Simulation summary

Calculations on tetragonal CoCuBe2 [No. 139] with GGA-PBEsol yield a net magnetic moment of 0.00 μB per formula unit. Calculations on orthorhombic PdBr2 [No. 58] with r2SCAN meta-GGA yield a total spin moment per formula unit of 0.00 μB. Calculations on Gd2V2Cr2P5 [Ibam] with PBE+U (remark: another spin order may be lower) yield a net magnetisation per formula unit of 10.53 μB. Calculations on hexagonal Sc2Ni2N3Cl3 [No. 187] with HSEsol (remark: another spin order may be lower) yield a magnetic moment of 3.55 μB/formula unit. With GGA-PBE, we obtain for D03 Fe3Si a total magnetic moment of 5.13 μB per formula unit. With r2SCAN meta-GGA, we obtain for orthorhombic Pd6Se [No. 62] a total magnetic moment per formula unit of 0.00 μB. With r2SCAN meta-GGA, we obtain for monoclinic GaHf6N3 [No. 11] a total spin moment per formula unit of 0.00 μB. With r2SCAN meta-GGA, we obtain for SnSiO4 [Cmmm] a net moment of 0.00 μB/formula unit. Calculations on Ba2CaOsO6 [Fm-3m] with revPBE yield a net magnetisation per formula unit of 1.96 μB. With r2SCAN meta-GGA, we obtain for tetragonal SrCaPb2S4 [No. 129] a total spin moment of 0.00 μB per formula unit. Calculations on CaZnSi2O6 clinopyroxene with PBE0 yield a magnetic moment of 0.00 μB/formula unit. Calculations on monoclinic LiScAs2O7 [No. 5] with r2SCAN meta-GGA yield a total magnetic moment of 0.00 μB/formula unit. Calculations on monoclinic Li2AgBiO4 [No. 12] with r2SCAN meta-GGA yield a total spin moment per formula unit of 0.00 μB. Calculations on orthorhombic MgCoO2 [No. 31] with PBEsol+U (remark: not the ground state) yield a total magnetic moment of 2.98 μB per formula unit. Calculations on RbCaRhH6 [F-43m] with r2SCAN meta-GGA yield a magnetic moment per formula unit of 0.00 μB. Calculations on cubic K2NaMoF6 [No. 225] with r2SCAN meta-GGA yield a net moment of 0.00 μB/formula unit. Calculations on hexagonal Lu3Y3MoSb2 [No. 189] with r2SCAN meta-GGA yield a M_tot of 0.00 μB per formula unit. Calculations on orthorhombic Na2TlCl3 [No. 26] with optB86b-vdW yield a net moment per formula unit of 0.00 μB. Calculations on tetragonal MgHg2CdTe4 [No. 121] with r2SCAN meta-GGA yield a net magnetic moment of 0.00 μB per formula unit. Calculations on tetragonal VMo2Si [No. 131] with vdW-DF-cx yield a net magnetisation per formula unit of 0.00 μB. With r2SCAN meta-GGA, we obtain for monoclinic CsAlTe2 [No. 15] a magnetic moment of 0.00 μB per formula unit. Calculations on trigonal MgMnF6 [No. 149] with vdW-DF-cx (remark: another spin order may be lower) yield a total spin moment of 3.00 μB per formula unit. Calculations on rhombohedral Na2CoAlO4 [No. 166] with r2SCAN meta-GGA yield a net moment of 0.00 μB/formula unit. Calculations on PbZn31O16Se16 [C2] with r²SCANh yield a net moment of 0.00 μB/formula unit. With r2SCAN meta-GGA, we obtain for orthorhombic ZnPH [No. 31] a magnetic moment of 0.00 μB per formula unit. Calculations on TcCo3 [P63/mmc] with r2SCAN meta-GGA yield a net moment per formula unit of 0.00 μB. With r2SCAN meta-GGA, we obtain for trigonal K4BaZn6P6 [No. 149] a net magnetic moment of 0.00 μB per formula unit. With r²SCAN+rVV10, we obtain for trigonal Li2CaSi4S4 [No. 164] a net magnetisation per formula unit of 0.00 μB. Calculations on monoclinic FePt2Ni6 [No. 12] with r2SCAN meta-GGA yield a magnetic moment per formula unit of 8.14 μB. Calculations on ScFeC2 [Amm2] with SOGGA11 (remark: other calculations of this phase find no net moment) yield a total magnetic moment per formula unit of 0.92 μB. Calculations on monoclinic Cr2Ag2SbS6 [No. 12] with HISS (remark: other calculations of this phase find no net moment) yield a total magnetic moment of 5.00 μB/formula unit. Calculations on cubic TaFeCoGe [No. 216] with r2SCAN meta-GGA yield a net magnetic moment of 2.0 μB/formula unit.